First-principles data

Q: What does r2SCAN + spin-orbit coupling give for hole-type charge carriers in chalcopyrite MgSnP₂?
A: The Seebeck coefficient at 600 K (doping 1e+18 per cm³) is 661 μV/K, the Seebeck coefficient at 600 K (doping 1e+19 per cm³) is 464 μV/K, the Seebeck coefficient at 600 K (doping 1e+20 per cm³) is 276 μV/K and the Seebeck coefficient at 600 K (doping 1e+21 per cm³) is 119 μV/K.

Task: estimate the r2SCAN + spin-orbit coupling result for negative charge carriers (e⁻) in half-Heusler LiZnN.
Answer: Seebeck coefficient at 600 K (doping 1e+18 per cm³) -343 μV/K, Seebeck coefficient at 600 K (doping 1e+19 per cm³) -163 μV/K and Seebeck coefficient at 600 K (doping 1e+20 per cm³) -54 μV/K

Task: estimate the r2SCAN + spin-orbit coupling result for electrons in MgTi2O2(PO4)2 (space group P21/c) (remark: The electrons are so heavy that they may hop rather than move in bands, which the calculation assumes).
Answer: Seebeck coefficient at 600 K (doping 1e+18 per cm³) -767 μV/K, Seebeck coefficient at 600 K (doping 1e+19 per cm³) -569 μV/K, Seebeck coefficient at 600 K (doping 1e+20 per cm³) -371 μV/K and Seebeck coefficient at 600 K (doping 1e+21 per cm³) -175 μV/K

Q: What does HSE06 + spin-orbit coupling give for negative charge carriers (e⁻) in monoclinic ZnGeAsP (space group Cc)?
A: The Seebeck coefficient at 600 K (doping 1e+18 per cm³) is -591 μV/K, the Seebeck coefficient at 600 K (doping 1e+19 per cm³) is -397 μV/K, the Seebeck coefficient at 600 K (doping 1e+20 per cm³) is -222 μV/K and the Seebeck coefficient at 600 K (doping 1e+21 per cm³) is -95 μV/K.